Crystal, Symmetry, Method, Remark, Result
TaNbVO6, P-31c, r²SCAN+U, -, electric field gradient V_zz at O -2.98 ×10²¹ V/m²; electric field gradient asymmetry η at the oxygen nucleus 0.71; absolute value of eQV_zz/h at the oxygen nucleus 1.84 MHz; highest ν_NQR(O) 0.512 MHz
NiS(02-21) (R3m)/PtAs2(110) (Pa-3) interface, -, r²SCAN+rVV10, this method failed a lab check: work of separation, separation work 1.51 J m⁻²